Mo2B on GaAs(110) was studied in r2SCAN, where its interface energy per unit area equals 1.62 J m-2.
Within HSE06, MgLaCuZn (F-43m) (on the lattice of MgScCuZn) is found to have a computed band gap Eg of 0.00 eV.
Na2AlI3 (Immm) was studied in TASK, where its reciprocal of the direction-averaged inverse hole effective mass equals 0.425 mₑ.
Ho(0001) (P63/mmc) on an YScO3(110) (Pnma) substrate was studied in r2SCAN+rVV10 (remark: this method failed a lab check: work of separation), where its work per unit area to separate the interface into two free surfaces equals 2.20 J m-2.
Within HSE06, AlB2-type NbB2 (ε_biax = -1.6% in the (10-10) plane) is found to have a frequency of the lowest Γ-point optical mode (negative values denote imaginary frequencies) of 428.0 1/cm.
Within r2SCAN, SrCu2Al2 (I4/mmm) is found to have a mean atoms-in-molecules (AIM) basin volume for Sr of 18.5 Å3, a mean atoms-in-molecules (AIM) basin volume for Cu of 25.3 Å3 and a mean atoms-in-molecules (AIM) basin volume for Al of 13.3 Å3.
A Pt-on-Ba antisite in BaSm2PtO5 (P4/mbm) (in the growth regime where the defect forms most readily) was studied in r2SCAN with HSE06 band edges, where its formation energy (charge +2, Fermi level at VBM) equals 2.67 eV, its formation energy (charge +1, Fermi level at VBM) equals 3.08 eV, its formation energy (charge 0, Fermi level at VBM) equals 3.88 eV, its formation energy (charge -1, Fermi level at VBM) equals 4.99 eV and its formation energy (charge -2, Fermi level at VBM) equals 7.13 eV.
Within HISS+SOC, CaRu2SiP (I4mm) (on the lattice of SrRu2SiP) is found to have a computed band gap Eg of 0.00 eV.